r²SCAN+rVV10 predicts that MgZrCl6 in #163 (calculated at 300 K) has a cutoff frequency for 50% of the phonon heat transport of 39 cm^-1 and a cutoff frequency for 90% of the phonon heat transport of 83 cm^-1.
r2SCAN meta-GGA gives α-Si3N4 (calculated at 300 K) a cutoff frequency for 50% of the phonon heat transport of 125 cm^-1 and a cutoff frequency for 90% of the phonon heat transport of 253 cm^-1.
r2SCAN meta-GGA gives BaGa2GeS6 in #1 (calculated at 600 K) a cutoff frequency for 50% of the phonon heat transport of 32 cm^-1 and a cutoff frequency for 90% of the phonon heat transport of 159 cm^-1.
r²SCAN+U predicts that ZnCoGeO4 in #91 (calculated at 300 K) has a cutoff frequency for 50% of the phonon heat transport of 64 cm^-1 and a cutoff frequency for 90% of the phonon heat transport of 118 cm^-1.
r²SCAN+rVV10 predicts that Ca3Se2S in #71 (calculated at 600 K) has a cutoff frequency for 50% of the phonon heat transport of 70 cm^-1 and a cutoff frequency for 90% of the phonon heat transport of 136 cm^-1.
r2SCAN meta-GGA predicts that rutile GeO2 in P42/mnm (at 300 K) has a cutoff frequency for 50% of the phonon heat transport of 133 cm^-1 and a cutoff frequency for 90% of the phonon heat transport of 318 cm^-1.
r2SCAN meta-GGA predicts that Ba2RhO3F in #129 (calculated at 300 K) has a cutoff frequency for 50% of the phonon heat transport of 52 cm^-1 and a cutoff frequency for 90% of the phonon heat transport of 263 cm^-1.
r2SCAN meta-GGA predicts that Mg2ZnF6 in #58 (calculated at 600 K) has a cutoff frequency for 50% of the phonon heat transport of 70 cm^-1 and a cutoff frequency for 90% of the phonon heat transport of 236 cm^-1.
r2SCAN meta-GGA predicts that LiYSiO4 in P21/c (at 300 K) has a cutoff frequency for 50% of the phonon heat transport of 75 cm^-1 and a cutoff frequency for 90% of the phonon heat transport of 166 cm^-1.
r2SCAN meta-GGA gives Na4SiO4 in #2 (calculated at 300 K) a cutoff frequency for 50% of the phonon heat transport of 71 cm^-1 and a cutoff frequency for 90% of the phonon heat transport of 207 cm^-1.
r2SCAN meta-GGA gives Ba5Ti2N6 in #2 (calculated at 300 K) a cutoff frequency for 50% of the phonon heat transport of 35 cm^-1 and a cutoff frequency for 90% of the phonon heat transport of 286 cm^-1.
r²SCAN+U predicts that Mg8Mn3O11 in #166 (calculated at 300 K) has a cutoff frequency for 50% of the phonon heat transport of 159 cm^-1 and a cutoff frequency for 90% of the phonon heat transport of 353 cm^-1.
r2SCAN meta-GGA predicts that ZnAu2O4 in #141 (calculated at 300 K) has a cutoff frequency for 50% of the phonon heat transport of 59 cm^-1 and a cutoff frequency for 90% of the phonon heat transport of 157 cm^-1.
r²SCAN+U gives MoO2 in #225 (calculated at 300 K) a cutoff frequency for 50% of the phonon heat transport of 127 cm^-1 and a cutoff frequency for 90% of the phonon heat transport of 436 cm^-1.
r2SCAN meta-GGA gives SmPO4 in P6422 (at 300 K) a cutoff frequency for 50% of the phonon heat transport of 57 cm^-1 and a cutoff frequency for 90% of the phonon heat transport of 172 cm^-1.
r2SCAN meta-GGA gives SrSc2O4 in #62 (calculated at 600 K) a cutoff frequency for 50% of the phonon heat transport of 88 cm^-1 and a cutoff frequency for 90% of the phonon heat transport of 262 cm^-1.
r²SCAN+rVV10 gives Sr3P4 in Fdd2 (at 300 K) a cutoff frequency for 50% of the phonon heat transport of 45 cm^-1 and a cutoff frequency for 90% of the phonon heat transport of 94 cm^-1.
r²SCAN+rVV10 gives La3YS6 in #148 (calculated at 600 K) a cutoff frequency for 50% of the phonon heat transport of 36 cm^-1 and a cutoff frequency for 90% of the phonon heat transport of 94 cm^-1.
r²SCAN+rVV10 gives MnPt3Se8 in #166 (calculated at 300 K) a cutoff frequency for 50% of the phonon heat transport of 47 cm^-1 and a cutoff frequency for 90% of the phonon heat transport of 84 cm^-1.
r²SCAN+rVV10 predicts that BaCa5Te6 in #12 (calculated at 600 K) has a cutoff frequency for 50% of the phonon heat transport of 38 cm^-1 and a cutoff frequency for 90% of the phonon heat transport of 80 cm^-1.
r²SCAN+U gives Ca3ZnMnO6 in #167 (calculated at 600 K) a cutoff frequency for 50% of the phonon heat transport of 80 cm^-1 and a cutoff frequency for 90% of the phonon heat transport of 357 cm^-1.
r2SCAN meta-GGA predicts that CdGeO3 perovskite in Pnma (at 600 K) has a cutoff frequency for 50% of the phonon heat transport of 70 cm^-1 and a cutoff frequency for 90% of the phonon heat transport of 292 cm^-1.
r²SCAN+rVV10 predicts that KPrSiS4 in P21 (at 600 K) has a cutoff frequency for 50% of the phonon heat transport of 32 cm^-1 and a cutoff frequency for 90% of the phonon heat transport of 193 cm^-1.
r2SCAN meta-GGA predicts that La4Zr3O12 in #2 (calculated at 600 K) has a cutoff frequency for 50% of the phonon heat transport of 56 cm^-1 and a cutoff frequency for 90% of the phonon heat transport of 169 cm^-1.